According to r2SCAN, SrLa₂ZrO₆ (#146) has an energy of formation of -3.63 eV per atom.

At the PBE level, Mo₂BC (#63) shows an energy of formation of -0.27 eV per atom.